{"formula": "Zr5CN4", "sg": "#87", "xc": "DFT-PBEsol", "volume of the unit cell (Z = 2) [Å³]": 239.9, "volume per atom [Å³]": 11.99}
{"formula": "Pt5PbGe", "sg": "#123", "xc": "DFT-r2SCAN", "cell volume V (7 atoms) [Å³]": 118.2}
{"formula": "BaMn2Cu2Sb3", "sg": "#99", "xc": "DFT-r2SCAN", "unit cell volume [Å³]": 193.7, "number of formula units Z": 1, "volume per atom [Å³]": 24.21}
{"formula": "K4NaCuAs2", "sg": "#194", "xc": "r2SCAN+rVV10", "unit cell volume [Å³]": 501.8, "number of formula units Z": 2}
{"formula": "Zr2TaZn", "sg": "#123", "xc": "DFT-r2SCAN", "unit cell volume [Å³]": 77.88, "number of formula units Z": 1}
{"formula": "Ti7Te", "sg": "Fm-3m", "xc": "MACE-MPA-0 (machine-learned potential)", "unit cell volume (32 atoms) [Å³]": 552.9, "volume per atom [Å³]": 17.28}
{"formula": "AgCuAlGaSe4", "sg": "#6", "xc": "DFT-r2SCAN", "cell volume V (Z = 1) [Å³]": 185.6, "volume per atom [Å³]": 23.20}
{"formula": "CuCd2InS4", "sg": "#42", "xc": "SevenNet-l3i5 (machine-learned potential)", "conventional cell volume [Å³]": 768.0, "number of formula units Z": 4}
{"formula": "Ru2Ni2Cu3Al7", "sg": "#99", "xc": "PET-OMat-S (machine-learned potential)", "unit cell volume (Z = 1) [Å³]": 182.1, "volume per atom [Å³]": 13.01}
{"formula": "MgB2C2", "sg": "Pmmn", "xc": "DFT-r2SCAN", "conventional cell volume (20 atoms) [Å³]": 198.0}
{"formula": "LaIn2Al2", "sg": "I4/mmm", "xc": "DFT-r2SCAN", "unit cell volume (10 atoms) [Å³]": 243.3}
{"formula": "TiAs", "sg": "#225", "xc": "DFT (LDA)", "volume of the unit cell (8 atoms) [Å³]": 131.2}
{"formula": "ordered Ba0.25Sr0.75O2", "sg": "#69", "xc": "DFT-PBEsol", "volume of the unit cell (48 atoms) [Å³]": 747.8, "volume per atom [Å³]": 15.58}
{"formula": "Cs5LaBi4Te10", "sg": "#63", "xc": "r2SCAN+rVV10", "volume of the unit cell [Å³]": 3266, "number of formula units Z": 4}
{"formula": "Cd6Be2Se5Te3", "sg": "#156", "xc": "DFT-PBEsol", "unit-cell volume (16 atoms) [Å³]": 439.0}
{"formula": "alpha-Si3N4", "sg": "#159", "xc": "AM05", "unit cell volume (Z = 4) [Å³]": 295.0}
{"formula": "Ba2LaTaO6", "sg": "#12", "xc": "MACE-MPA-0 (machine-learned potential)", "unit cell volume (Z = 2) [Å³]": 332.2, "volume per atom [Å³]": 16.61}
{"formula": "Ca2CuO3", "sg": "#71", "xc": "HSE06+D3", "conventional cell volume (12 atoms) [Å³]": 144.0}
{"formula": "orthorhombic LiInSe2", "xc": "DFT-PBEsol", "unit cell volume [Å³]": 414.8, "number of formula units Z": 4, "volume per atom [Å³]": 25.93}
{"formula": "HfTa5Mo4", "sg": "#123", "xc": "DFT-r2SCAN", "volume of the conventional unit cell (Z = 1) [Å³]": 173.2, "volume per atom [Å³]": 17.32}
{"formula": "Mn3Te4", "sg": "#166", "xc": "rVV10", "volume of the unit cell (hexagonal axes, 21 atoms) [Å³]": 546.4}
{"formula": "GdCuOSe", "sg": "P4/nmm", "xc": "MACE-MPA-0 (machine-learned potential)", "unit cell volume [Å³]": 137.3, "number of atoms in the cell": 8}
{"formula": "Al3PAs2", "sg": "P3m1", "xc": "AM05", "volume of the conventional unit cell (Z = 1) [Å³]": 134.4}
{"formula": "La2MgPd", "sg": "#123", "xc": "DFT-r2SCAN", "volume of the conventional unit cell (4 atoms) [Å³]": 112.7}